Simulation summary

r2SCAN+rVV10 predicts that YSnSe in I4/mmm has an Im ε_inter at ħω = 3 eV of 15 and an Im ε_inter at ħω = 5 eV of 8.5.

r2SCAN+U gives CaMo2O4 in Pnma an E_hull of 0.0 meV per atom and a D_calc of 5.89 g cm⁻³.